Simulation summary

r2SCAN+rVV10 run on HgBeTe2 (Pmc21) finished: electron effective mass along [010] = 0.21 m0, electron m* (∥ c) = 0.30 m0, me*[100] = 0.50 m0
r2SCAN+D3(BJ) run on monoclinic C38H22 (P2_1/c), at 1 gigapascals finished: distance from C to its farthest first-shell neighbor = 1.430 angstrom, volume strain εV = -6.945 %